cubic ScZrPdCu in F-43m / r²SCAN / average atomic basin volume of scandium from Bader analysis: 11.0 Å3 / average atomic basin volume of zirconium from Bader analysis: 15.2 Å3 / average atomic basin volume of palladium from Bader analysis: 25.1 Å3 / average atomic basin volume of copper from Bader analysis: 19.7 Å3
orthorhombic manganese(III) arsenate in Cmmm / r²SCAN+U / magnetic moment: 0.00 μB per atom
orthorhombic Lu3BO6 in Cmc21 / Boltzmann equation in r²SCAN / coherence fraction κC/(κP + κC) at 300 K from r2SCAN BTE calculations: 6.59 % / r2SCAN anisotropy ratio (max/min) of the lattice thermal conductivity κL at 300 K: 2.4 / lattice thermal conductivity along the least conductive direction at 300 K (r2SCAN): 3.27 W m-1 K-1 / mean phonon Γ/ω (r2SCAN, 300 K): 1.6 % / average κL at 300 K (BTE, r2SCAN): 5.32 W m-1 K-1
monoclinic Sn4Se5S3 in Cm / MACE-MPA-0 (machine-learned potential) / vt (polycrystal): 2.020 km/s / elastic-constant Debye temperature TD: 224.2 K
hexagonal BaAg2Zn3 in P6/mmm / r²SCAN / intraband plasma frequency: 5.43 eV / √⟨v_F²⟩: 7.00 ×10⁵ m/s / resistivity–mean free path product (ρλ): 12.9 ×10⁻¹⁶ Ω m² / lowest Drude plasma frequency: 4.67 eV / highest plasma frequency ωp in any direction: 6.71 eV / product of resistivity and electron mean free path along the most favourable axis: 9.19 ×10⁻¹⁶ Ω m²
cubic ScTiCo4 in F-43m / PBEsol (remark: without LO-TO splitting) / highest optical phonon frequency at Γ: 362 cm^-1
CaAg3In2 in P63/mmc / r²SCAN / DOS at the Fermi level: 0.43 per eV per atom
orthorhombic germanium monoxide in Pmn21, atomically thin sheet, thickness of 4 layers / rVV10 / energy of cleavage: 0.45 J m⁻²
HfO2 in P42/nmc, holes / HSE06 + spin-orbit coupling / Seebeck coefficient (1e+18 cm⁻³ doping, 900 K): 907 μV K⁻¹ / Seebeck coefficient (1e+19 cm⁻³ doping, 900 K): 708 μV K⁻¹ / Seebeck coefficient (1e+20 cm⁻³ doping, 900 K): 510 μV K⁻¹ / Seebeck coefficient (1e+21 cm⁻³ doping, 900 K): 314 μV K⁻¹
orthorhombic La3Ru2Zn9 in Immm / r²SCAN / G: 28.5 GPa / Young's modulus E: 75.7 GPa / Poisson ratio: 0.33 / volumetric mass density: 7.61 g/cc / hydrostatic bulk modulus: 70.4 GPa / universal anisotropic index: 1.3
monoclinic La2As3S in P21/m / r²SCAN / average volume per atom: 24.9 Å³ per atom
Xe in Fm-3m / rSCAN / calculated minimum vertical band gap: 6.858 eV; vs experimental value: Xe (solid, Fm-3m): band gap 9.3 eV (55 K)
rhombohedral Pt3AuB in R-3m / r²SCAN / absorption cross section per unit volume of a small sphere in water from 400 to 700 nm: 20 μm²/μm³ / absorption cross section per unit volume of a small sphere in water from 700 to 1350 nm: 4.1 μm²/μm³
Co7Cu3 in P3m1 / PET-OMat-S (machine-learned potential) / Hill-averaged shear modulus GH: 74.81 GPa / modulus of elasticity (Hill average): 195.4 GPa / stiffness matrix element C11: 287.1 GPa / stiffness matrix element C12: 132.8 GPa / stiffness matrix element C13: 90.86 GPa / stiffness matrix element C33: 308.9 GPa
orthorhombic Ca2PdO4 in Pbam, absolute temperature 300 K / r²SCAN / single-grain lattice thermal conductivity κl (a axis, 100 nm grain): 5.8 W m-1 K-1 / lattice thermal conductivity along the b axis within a single 100 nm grain: 5.7 W m-1 K-1 / lattice contribution to the thermal conductivity along c within one grain of size 100 nm: 17 W m-1 K-1
Au3In in P63/mmc / r²SCAN / 5d-projected local density of states at the Fermi level per eV per gold atom: 0.10 / 5s-projected local density of states at the Fermi level per eV per indium atom: 0.15 / 5p-projected local density of states at the Fermi level per eV per indium atom: 0.42
monoclinic C19H12F6O in Pc / r²SCAN+rVV10 / O-site Vzz: -16.7 ×10²¹ V/m² / asymmetry parameter of the electric field gradient at O: 0.13 / abs(CQ) for O: 10.4 MHz / highest ν_NQR(O): 3.10 MHz
rhombohedral V3MoO6 in R3 / HSE06 / max. abs. magnetic moment per Mo atom (within atomic spheres): 1.55 Bohr magnetons / max. abs. magnetic moment per V atom (within atomic spheres): 1.53 Bohr magnetons
TiAlB4 in P6/mmm, 2 + 2 superlattice / r²SCAN / formation energy per atom: -0.55 eV per atom
tetragonal TaSi in I41/amd / optB86b-vdW / formation energy per atom: -0.17 eV per atom
Sn2CdS3 in I4/mmm, I4/mmm order / HSE06 / calculated band gap: 0.00 eV
hexagonal Y3Mg3CuAuAl in P-6 / r²SCAN / Y-site Vzz: 4.76 ×10²¹ V/m² / asymmetry parameter of the electric field gradient at Y: 0.09 / Mg-site Vzz: -0.18 ×10²¹ V/m² / asymmetry parameter of the electric field gradient at Mg: 0.96 / abs(CQ) for Mg: 0.881 MHz / highest ν_NQR(Mg): 0.235 MHz
TaPt2 contact to Ge(001) / r²SCAN / interfacial energy σ: 1.07 J m⁻²
orthorhombic strontium titanate in Imma / r²SCAN (remark: has imaginary modes) / wavenumber of the most imaginary phonon mode: -89 cm^-1 / ω_max: 837 cm^-1
tetragonal YPdCuSn2 in I-4m2 / r²SCAN / absorption cross section per unit volume of a small sphere in water from 400 to 700 nm: 19 μm²/μm³ / absorption cross section per unit volume of a small sphere in water from 700 to 1350 nm: 7.4 μm²/μm³
murdochite-type Mg6MnO8 / r²SCAN+U / elastic constant C11: 283 GPa / elastic constant C12: 86.5 GPa / elastic constant C44: 127 GPa
monoclinic thallium tellurite in P21/c, Cr atom occupying a Te lattice site, growth conditions giving the lowest defect formation energy / r²SCAN+rVV10 with HSE06 band edges / formation energy in the +2 charge state with the Fermi level at the valence band maximum: -1.43 eV / formation energy in the 0 charge state with the Fermi level at the valence band maximum: 1.70 eV / formation energy in the -1 charge state with the Fermi level at the valence band maximum: 3.76 eV / formation energy in the -2 charge state with the Fermi level at the valence band maximum: 6.26 eV
monoclinic La2Ni2Ge in C2/c / r²SCAN / compression modulus: 83 GPa
tetragonal LaNiGa6 in P4/mmm / r²SCAN / mean imaginary part of the interband dielectric function from 800 to 2500 nm: 37
IrSbS in Pca21 / r²SCAN / rms vibrational amplitude of Ir in the a direction at 298 K: 0.053 Å / r.m.s. amplitude of vibration of iridium parallel to the b axis at 298 K: 0.051 Å / root mean square atomic displacement (Ir, ∥ c, 298 K): 0.054 Å / rms vibrational amplitude of Sb in the a direction at 298 K: 0.056 Å / r.m.s. amplitude of vibration of antimony parallel to the b axis at 298 K: 0.057 Å / root mean square atomic displacement (Sb, ∥ c, 298 K): 0.056 Å
Ac3AsS3 in R3c / r²SCAN / magnetic moment: 0.00 μB per atom
rhombohedral Rb2Cu3RhF12 in R-3m / r²SCAN+U / Rb 4p electron count per atom (filled states): 6.0 / centroid of the occupied Rb 4p PDOS (E_VBM = 0): -8.98 eV / Cu 3d electron count per atom (filled states): 9.1 / centroid of the occupied Cu 3d PDOS (E_VBM = 0): -3.24 eV / Rh 4d electron count per atom (filled states): 6.6 / centroid of the occupied Rh 4d PDOS (E_VBM = 0): -3.22 eV